First-principles data

compound; space group; functional; result
IrV5; Cmmm; optPBE-vdW; "unit-cell volume 161.7 Å³; number of formula units Z 2"
TaNb; Cmmm; DFT-r2SCAN; unit-cell volume (4 atoms) 72.16 Å³
GaPtHf; P6_3/mmc; optB86b-vdW; unit-cell volume (6 atoms) 100.4 Å³
CsCl-type AlSc; -; PET-OMATPES (a learned potential that was trained on r2SCAN), at its own relaxed structure and not DFT's; "unit-cell volume 38.28 Å³; number of formula units Z 1"
Cm2OS2; P21/c; DFT-r2SCAN; unit-cell volume (20 atoms) 415.4 Å³
MnPdTeO6; P-31c; DFT-HSE06; "unit-cell volume 209.7 Å³; number of atoms in the cell 18"
Ti3GeN; Cmcm; DFT-r2SCAN; "unit-cell volume (20 atoms) 267.2 Å³; volume per atom 13.36 Å³"
Mg2ScIn3; Cmmm; DFT-PBEsol; unit-cell volume (12 atoms) 259.4 Å³
rhombohedral NbKO3; R3m; r2SCANh; "unit-cell volume (hexagonal axes) 193.4 Å³; number of atoms in the cell 15; volume per atom 12.89 Å³"
Al3ScCu4Sr4N4; I4mm; DFT-PBEsol; "unit-cell volume 557.2 Å³; number of atoms in the cell 32"
Ba3P2O2Se6; P-3m1; MACE-MPA-0 (machine-learned potential); "unit-cell volume 371.7 Å³; number of atoms in the cell 13; volume per atom 28.59 Å³"
GaTi3C; Pm-3m; DFT-r2SCAN; unit-cell volume (Z = 1) 71.30 Å³
ZrHfSr2O6; Pmm2; DFT-r2SCAN; "unit-cell volume 140.8 Å³; number of atoms in the cell 10; volume per atom 14.08 Å³"
CrIrSe; Cmcm; r2SCAN+D3(BJ); "unit-cell volume 211.0 Å³; number of formula units Z 4; volume per atom 17.58 Å³"
β-tin-type InSb; I-4m2; PET-MAD-S 1.6 (machine-learned potential); "unit-cell volume 110.2 Å³; number of atoms in the cell 4"
Zr4O5N2; P1; DFT-r2SCAN; "unit-cell volume 268.0 Å³; number of atoms in the cell 22; volume per atom 12.18 Å³"
IrRhPt6; P-6m2; DFT-PBEsol; unit-cell volume (Z = 1) 118.4 Å³
MnNiBi2O6; P2_1/c; r2SCAN+U; "unit-cell volume 231.8 Å³; number of formula units Z 2"
Cd12Hg2Au6Pd5Rh2; Cmmm; DFT-PBEsol; "unit-cell volume 943.9 Å³; number of atoms in the cell 54; volume per atom 17.48 Å³"
Rh2Sb; Pnma; DFT-r2SCAN; unit-cell volume (12 atoms) 192.8 Å³
ZnYSi; I4_1md; DFT-r2SCAN; "unit-cell volume 235.3 Å³; number of formula units Z 4"
CoLi2N; P2_1/c; DFT-r2SCAN; "unit-cell volume 173.1 Å³; number of formula units Z 4"
Na6CTe; P-6m2; PET-MAD-S 1.6 (machine-learned potential); "unit-cell volume (8 atoms) 200.0 Å³; volume per atom 25.00 Å³"
AlCoRuNb; F-43m; DFT-r2SCAN; "unit-cell volume 224.3 Å³; number of atoms in the cell 16"